With r2SCAN+rVV10 and r2SCAN, we obtain for BaSrAuAs in F-43m an electron–LO-phonon coupling constant α_e of 0.344, a binding energy of the electron polaron of 6.7 meV, an electron-polaron mass m_pol of 0.17 mₑ and an effective LO phonon energy ħω_LO of 19 meV. With r²SCAN, we obtain for Nd5O4(TeO3)2Cl3 in C2/m an electron–LO-phonon coupling constant α_e of 5.00, a binding energy of the electron polaron of 202 meV and an effective LO phonon energy ħω_LO of 36 meV. Calculations on BaBi2Mo4O16 in C2/c with r²SCAN yield an electron–LO-phonon coupling constant α_e of 8.47, a Fröhlich coupling constant α for holes of 6.48 and an effective LO phonon energy ħω_LO of 41 meV. With r²SCAN, we obtain for ilmenite-type LiTaO3 in R-3 an electron–LO-phonon coupling constant α_e of 6.05, a Fröhlich coupling constant α for holes of 4.21, a binding energy of the hole polaron of 348 meV and an effective LO phonon energy ħω_LO of 78 meV. Calculations on LaAuTe2 in Pbcm with r2SCAN+rVV10 and r2SCAN yield an electron–LO-phonon coupling constant α_e of 0.491, a binding energy of the electron polaron of 8.5 meV, an electron-polaron mass m_pol of 0.28 mₑ, a Fröhlich coupling constant α for holes of 0.632 and a binding energy of the hole polaron of 10 meV. With r²SCAN, we obtain for Ca2MgSi2O7 in P21/c an electron–LO-phonon coupling constant α_e of 3.20, a binding energy of the electron polaron of 175 meV, an electron-polaron mass m_pol of 0.93 mₑ, a Fröhlich coupling constant α for holes of 9.19 and an effective LO phonon energy ħω_LO of 52 meV. With r²SCAN, we obtain for Rb2MoO4 in C2/m an electron–LO-phonon coupling constant α_e of 8.85, a Fröhlich coupling constant α for holes of 11.2 and an effective LO phonon energy ħω_LO of 27 meV.